Calculated properties

Crystal, Symmetry, Method, Mass per unit volume [g/cm^3], Formation energy with respect to competing phases [meV atom⁻¹], Cohesive energy [eV atom⁻¹]
tetragonal Cs2TiGa2As4, "P4_2/mcm, no. 132", r2SCAN+rVV10, 4.91, 7, 3.45